DFT results

When Mg$_5$PdZn$_2$ (I4/mcm) is calculated with r²SCAN, the unit cell volume (32 atoms) is 595.2 Å³. We ran PBEsol on La$_4$Ga$_2$SiGe$_5$ (C2) and found that its cell volume is 543.0 Å³, its number of atoms in the cell is 24 and its volume per atom is 22.62 Å³. When HfTiZr$_2$O$_8$ (C222) is calculated with PBE, the unit cell volume is 330.2 Å³ and the number of formula units Z is 2. When Mg$_2$SiO$_4$ (Cmc2$_1$) is calculated with r²SCAN, the unit-cell volume is 242.8 Å³ and the number of atoms in the cell is 28. When Tl2SeBr6 (Fm-3m) is calculated with SevenNet-0 (machine-learned potential), the cell volume V is 1183 Å³ and the number of atoms in the cell is 36. We ran AM05 on MgAg$_2$SiSe$_4$ (Pmn2$_1$) and found that its volume of the conventional unit cell is 407.1 Å³, its number of formula units Z is 2 and its volume per atom is 25.44 Å³. When MgZr$_5$Al$_3$ (P6$_3$/mcm) is calculated with r²SCAN, the cell volume V (18 atoms) is 364.5 Å³. We ran r²SCAN on K$_3$AsO$_3$S (R3c) and found that its unit cell volume (hexagonal axes, 48 atoms) is 1031 Å³. We ran HSEsol on Mg$_2$La$_2$Pd (I4/mmm) and found that its unit cell volume is 266.8 Å³ and its number of atoms in the cell is 10. When La$_3$RhO$_6$ (R$\bar{3}$) is calculated with r²SCAN, the unit-cell volume (hexagonal axes) is 930.0 Å³ and the number of atoms in the cell is 60. We ran r²SCAN on Mn$_2$Pd$_9$Br (P$\bar{4}$m2) and found that its cell volume is 392.6 Å³ and its number of formula units Z is 2. When Ga$_2$TiS$_5$ (P2$_1$/m) is calculated with r²SCAN+rVV10, the conventional cell volume (Z = 2) is 335.0 Å³. We ran HSE06+D3 on O (P4$_2$/mnm) and found that its cell volume is 76.38 Å³ and its number of atoms in the cell is 4. When monoclinic Al3As5GaIn (Cm) is calculated with PET-OMAD-S (machine-learned potential), the unit cell volume is 476.5 Å³ and the number of formula units Z is 2. We ran SevenNet-l3i5 (machine-learned potential) on IrCuAl$_4$ (P4/mmm) and found that its volume of the unit cell (Z = 1) is 102.1 Å³. When WRuPtNi (I$\bar{4}$m2) is calculated with PET-OMat-S (machine-learned potential), the unit cell volume is 112.2 Å³ and the number of atoms in the cell is 8.